## Y₂SiP (Cmcm, #63)
r²SCAN results
volume-normalised absorption cross-section of a small spherical particle in water over 400–700 nm: 12 μm²/μm³
volume-normalised absorption cross-section of a small spherical particle in water over 700–1350 nm: 6.1 μm²/μm³